First-principles data

Mo1 Ni1 O4 (space group #63) | HISS (remark: other calculations of this phase find no net moment) | M_tot per f.u. 2.00 Bohr magnetons
Ac1 Ru1 Si1 (space group #129) | DFT (r2SCAN) (remark: the magnetic order is undecided) | M_tot per f.u. 0.10 Bohr magnetons